Calculated properties

Crystal	Space group	System	Theory	Bulk elastic modulus [GPa]
rhombohedral InGa3AlP5	R3m	-	SevenNet-l3i5 (machine-learned potential)	68
tetragonal Ti2MoGe2	P4/mbm	-	PBEsol	172
AgAuSnO2	C2/c	on the lattice of AgAuPbO2	PBEsol	46
tetragonal Zr4NbZn3	P4/mmm	-	r2SCAN	112
Ca2NiZn3Ga4	P-4m2	-	r2SCAN	71
Sc2In2GaN5	R-3m	-	PBEsol	200
olivine-type Ca2GeS4	-	-	r2SCAN	45
tetragonal BaRhZn2In	P4/mmm	-	r2SCAN	66
NaGaH4	Cmcm	-	r2SCAN	16
tetragonal BaTa4O6	P4/mmm	-	PBEsol	221
orthorhombic Ba3Nb16O23	Cmmm	-	r2SCAN	195
Na4P2O7	P212121	-	r2SCAN	50